Computed values

[PET-OMat-S (machine-learned potential)] hexagonal intermetallic HfAuAl in P-62m, No. 189: unit cell volume = 165.7 Å³, number of atoms in the cell = 9
[rev-vdW-DF2] ScGe2BiTe5 in R3m: unit cell volume (hexagonal axes, Z = 3) = 818.2 Å³, volume per atom = 30.30 Å³
[SevenNet-l3i5 (machine-learned potential)] monoclinic hafnium vanadium oxide (HfVO₄) in P2₁/m, No. 11: unit cell volume (Z = 2) = 225.1 Å³, volume per atom = 18.76 Å³
[MACE-MPA-0 (machine-learned potential)] RuO2 in P42/mnm: unit cell volume = 65.84 Å³, number of atoms in the cell = 6
[r2SCAN+rVV10] monoclinic nickel gallium antimonide (NiGa₂Sb₃) in P2₁, No. 4: unit cell volume (12 atoms) = 264.1 Å³
[LDA] cubic perovskite NaMoO₃: unit cell volume = 55.51 Å³, number of atoms in the cell = 5
[PET-OMat-S (machine-learned potential)] monoclinic intermetallic RuNi₂Al₃ in P2/m, No. 10: unit cell volume = 75.35 Å³, number of atoms in the cell = 6, volume per atom = 12.56 Å³
[LDA] cubic gold antimonide (Au₂Sb) in Fm-3m, No. 225: unit cell volume = 263.2 Å³, number of formula units Z = 4
[PET-OMat-S (machine-learned potential)] InScN2 in P3m1: unit cell volume = 61.15 Å³, number of formula units Z = 1
[PBEsol] hexagonal intermetallic Sc₆FeHg₂ in P-62m, No. 189: unit cell volume (9 atoms) = 185.9 Å³
[PET-MAD-S 1.6 (machine-learned potential)] monoclinic yttrium scandium nitride (YScN₂) in C2/m, No. 12: unit cell volume = 313.5 Å³, number of formula units Z = 6
[r2SCAN] rhombohedral scandium vanadium carbide (ScVC₂) in R-3m, No. 166: unit cell volume (hexagonal axes) = 125.3 Å³, number of formula units Z = 3
[LDA] orthorhombic ordered GaP₀.₂₅Sb₀.₇₅ in Amm2, No. 38: unit cell volume (16 atoms) = 409.9 Å³
[mBEEF] cubic intermetallic TaAlRu₄ in F-43m, No. 216: unit cell volume (Z = 4) = 354.3 Å³
[r2SCAN+rVV10] orthorhombic yttrium(III) selenide in Pnma, No. 62: unit cell volume = 486.6 Å³, number of formula units Z = 4, volume per atom = 24.33 Å³
[HSE06] tetragonal intermetallic Hf₂Pb in I4/mcm, No. 140: unit cell volume = 276.8 Å³, number of atoms in the cell = 12
[r2SCAN] ErNi3Si2 in P6/mmm: unit cell volume = 81.57 Å³, number of atoms in the cell = 6
[r2SCAN] orthorhombic Zn₂SO in Pmc2₁, No. 26: unit cell volume = 122.3 Å³, number of formula units Z = 2, volume per atom = 15.29 Å³
[HSE06] monoclinic praseodymium molybdenum oxide (Pr₂Mo₃O₁₂) in C2/c, No. 15: unit cell volume = 1019 Å³, number of atoms in the cell = 68
[MACE-MPA-0 (machine-learned potential)] rhombohedral intermetallic Co₃Ni₂ in R-3m, No. 166: unit cell volume (hexagonal axes) = 163.7 Å³, number of formula units Z = 3
[r2SCAN] monoclinic sodium niobium nitride (NaNbN₂) in Cm, No. 8: unit cell volume = 96.72 Å³, number of atoms in the cell = 8, volume per atom = 12.09 Å³
[revTPSS] CsCl-type iron monosilicide: unit cell volume = 20.33 Å³, number of formula units Z = 1, volume per atom = 10.16 Å³
[r2SCAN] monoclinic rubidium chromium selenide (RbCr₅Se₈) in C2/m, No. 12: unit cell volume = 618.0 Å³, number of atoms in the cell = 28, volume per atom = 22.07 Å³
[r2SCAN] tetragonal cesium gold bromide (Cs₃Au₂Br) in P4/mmm, No. 123: unit cell volume (6 atoms) = 237.9 Å³
[GFN1-xTB (tight binding)] cubic titanium dioxide in Fd-3m, No. 227: unit cell volume (Z = 8) = 508.5 Å³
[r2SCAN] Y3GaO6 in Cmc21: unit cell volume (Z = 4) = 530.4 Å³, volume per atom = 13.26 Å³
[LDA] tetragonal yttrium iron silicide (YFeSi) in P4/nmm, No. 129: unit cell volume (6 atoms) = 100.1 Å³
[r2SCAN] Cs3KNiO4 in Cm: unit cell volume = 403.9 Å³, number of formula units Z = 2
[mBEEF] HfW2N3 in P21/m: unit cell volume (Z = 2) = 124.9 Å³
[PBEsol] trigonal intermetallic Nb₄V₂Mo₃ in P-3m1, No. 164: unit cell volume (9 atoms) = 141.4 Å³, volume per atom = 15.72 Å³
[BEEF-vdW] monoclinic tantalum niobium tin telluride (TaNbSnTe₆) in Cm, No. 8: unit cell volume (18 atoms) = 553.4 Å³
[PBEsol] Si5C in I-4m2: unit cell volume (Z = 2) = 196.0 Å³